## monoclinic Ag1 Cl6 Ra2 in #14
r2SCAN+rVV10 results
volume of the conventional unit cell: 534.8 Å³
number of atoms in the cell: 18

## monoclinic As1 Ga2 In2 P3 in #6
r²SCAN results
volume of the conventional unit cell: 188.8 Å³
number of formula units Z: 1
volume per atom: 23.60 Å³

## trigonal Cu3 Ga2 Ti5 in #156
GGA-PBEsol results
volume of the conventional unit cell (10 atoms): 148.7 Å³
volume per atom: 14.87 Å³

## DyMgRhPb in F-43m
r²SCAN results
volume of the conventional unit cell: 339.2 Å³
number of atoms in the cell: 16